According to AFQMC on cohesion (with the RPA's size correction), calcite-type scandium borate (No. 167) has an AFQMC cohesive energy of 6.971 eV per atom and a relative correlation contribution to the cohesive energy of 27 %.
According to AFQMC on cohesion (with the RPA's size correction), ilmenite magnesium metastannate has an AFQMC cohesive energy of 5.012 eV per atom and a relative correlation contribution to the cohesive energy of 40 %.